Calculations on ilmenite-type TiCoO₃ with PBE+U yield a volume of the unit cell (hexagonal axes, 30 atoms) of 316.5 Å³.

Calculations on trigonal In₂LaGe₂ [P3̄m1] with MACE-MPA-0 (machine-learned potential) yield a volume of the unit cell (5 atoms) of 130.5 Å³ and a volume per atom of 26.11 Å³.

Calculations on orthorhombic Th₂S₃ [Pnma] with r2SCAN+rVV10 yield a volume of the unit cell (Z = 4) of 464.0 Å³.

With MS0, we obtain for tetragonal PtTi₂ScN [I4/mcm] a volume of the unit cell (Z = 4) of 289.8 Å³.

Calculations on triclinic ReNiCs₂O₆ [P1̄] with r2SCAN+U yield a volume of the unit cell of 419.2 Å³ and a number of formula units Z of 2.

With r2SCAN, we obtain for rhombohedral HgSiF₆ [R3̄] a volume of the unit cell (hexagonal axes, Z = 3) of 299.3 Å³ and a volume per atom of 12.47 Å³.

With r2SCAN, we obtain for hexagonal Zr₂S [P6₃/mmc] a volume of the unit cell (6 atoms) of 120.6 Å³ and a volume per atom of 20.10 Å³.

Calculations on Ir2AgCuAl2 [P4mm] with PET-OMat-S (machine-learned potential) yield a volume of the unit cell (Z = 2) of 173.2 Å³ and a volume per atom of 14.43 Å³.

With r2SCAN+rVV10, we obtain for Bi3SbS6 [Pc] a volume of the unit cell of 536.2 Å³, a number of atoms in the cell of 20 and a volume per atom of 26.81 Å³.

Calculations on rhombohedral Al₄N₂PAs [R3m] with PBEsol yield a volume of the unit cell (hexagonal axes) of 369.3 Å³ and a number of atoms in the cell of 24.

With GFN1-xTB (tight binding), we obtain for orthorhombic C₃Ge₂Si [Imm2] a volume of the unit cell (Z = 2) of 148.7 Å³.

With r2SCAN, we obtain for monoclinic Ni₂Te [C2/m] a volume of the unit cell of 424.1 Å³, a number of formula units Z of 8 and a volume per atom of 17.67 Å³.

With r2SCAN+rVV10, we obtain for zinc blende GeSi a volume of the unit cell of 169.3 Å³, a number of atoms in the cell of 8 and a volume per atom of 21.16 Å³.

Calculations on monoclinic MoAgCl₄ [C2/c] with r2SCAN+U+rVV10 yield a volume of the unit cell (Z = 4) of 583.0 Å³.

With r2SCAN, we obtain for trigonal InNi₂AgSb [P3m1] a volume of the unit cell of 85.00 Å³ and a number of formula units Z of 1.

Calculations on IrAuCd4Al2 [R3m] with PBEsol yield a volume of the unit cell (hexagonal axes, 24 atoms) of 463.1 Å³ and a volume per atom of 19.30 Å³.

Calculations on orthorhombic WMoCr₂N₄ [Fmm2] with PET-OMat-S (machine-learned potential) yield a volume of the unit cell (32 atoms) of 296.0 Å³.

With PET-MAD-S 1.6 (machine-learned potential), we obtain for monoclinic Ga₃NPAs [Cm] a volume of the unit cell of 210.8 Å³, a number of atoms in the cell of 12 and a volume per atom of 17.57 Å³.

With PET-OMAD-S (machine-learned potential), we obtain for Na2CdSnSe4 [C2/m] a volume of the unit cell of 381.5 Å³, a number of formula units Z of 2 and a volume per atom of 23.84 Å³.

Calculations on C4OS5 [P21] with r2SCAN+D4 yield a volume of the unit cell of 373.8 Å³ and a number of atoms in the cell of 20.

With r2SCAN, we obtain for rhombohedral V₃TiO₆ [R3] a volume of the unit cell (hexagonal axes) of 305.3 Å³ and a number of formula units Z of 3.

With r2SCAN, we obtain for Fe6Ga [R-3m] a volume of the unit cell (hexagonal axes) of 250.3 Å³ and a number of formula units Z of 3.

Calculations on monoclinic TeOS [P2₁/m] with rVV10 yield a volume of the unit cell (6 atoms) of 115.5 Å³.

With PBE, we obtain for cubic PdZr₃ [Pm3̄n] a volume of the unit cell of 165.0 Å³, a number of formula units Z of 2 and a volume per atom of 20.62 Å³.